{"compound": "Cd2ZnS3", "space_group": "P3m1", "method": "PBE+D3", "cell volume V [Å³]": 140.0, "number of atoms in the cell": 6}